Calculations on lutetium copper oxide (Lu<sub>2</sub>CuO<sub>4</sub>) (No. 64) with LDA+SOC yield a density of states within about 0.4 eV of the Fermi energy of 0.161 states/eV per atom.